First-principles data

- SrMgSi (strontium magnesium silicide) (Pnma): DFT (r2SCAN) unit-cell volume 304.7 Å³, number of formula units Z 4
- InSi2VO8 (I-4m2): vdW-DF-C09 unit-cell volume 245.8 Å³, number of atoms in the cell 24
- Sr2CrTaO6 (Fm-3m): DFT (r2SCAN) unit-cell volume (Z = 4) 490.4 Å³, volume per atom 12.26 Å³
- In3BP3Sb (Amm2): PET-OMat-S (machine-learned potential) unit-cell volume 388.9 Å³, number of atoms in the cell 16
- Na3CrH6 (sodium chromium hydride) (R-3): hybrid DFT (HSE06) unit-cell volume (hexagonal axes, 30 atoms) 339.1 Å³
- Tb6FeBi2 (P-62m): r2SCAN+rVV10 unit-cell volume (9 atoms) 250.9 Å³
- Ba2BiNbO6 (barium bismuth niobium oxide) (C2/m): DFT (r2SCAN) unit-cell volume 315.5 Å³, number of formula units Z 2
- Cs2In3Br9 (cesium indium bromide) (P-3m1): DFT (r2SCAN) unit-cell volume 485.8 Å³, number of atoms in the cell 14